We ran r2SCAN+U+rVV10 on C10H20MnO12 (P-1) and found that its Weiss temperature θ_W is -0.065 K. We ran r2SCAN meta-GGA on LaFeP2 (P4/nmm) (remark: With all its spins parallel, the crystal lies 4.5 meV per spin above this order in r2SCAN, which is far less than in the model. So its spins don't follow the model, and none of these values can be relied on) and found that its Weiss temperature θ_W is -708 K.